Compound	Method	Calculated bandgap of Si0.4375Ge0.5625 [eV]
SiGe (Ge fraction 0.5625)–SiSn (Sn fraction 0.125) heterointerface, (001) orientation, at the in-plane lattice constant of Ge	HSE06+SOC	0.699